crystal & symmetry & system & method & remark & result \\
\hline
LaRhBi & P6̄2m & - & r2SCAN meta-GGA & - & resistivity–mean free path product along the worst axis 65.1 ×10⁻¹⁶ Ω m² \\
Cs₂GeI₄(100) surface & I4/mmm & 11.6 Å slab & HSEsol & doubtful: it includes the strain energy of another functional's geometry & E_surf 0.1 J/m2 \\